Computed values

| crystal | symmetry | method | unit cell volume (Z = 2) [Å³] |
|---|---|---|---|
| Li2BC2 | I4/mmm, tetragonal | PET-MAD-S 1.6 (machine-learned potential) | 99.55 |